Within r²SCAN, tetragonal AuCl in I4₁/amd is found to have a μ_n from AMSET at 300 K and 10¹⁹ electrons/cm³ of 228 cm2/V·s.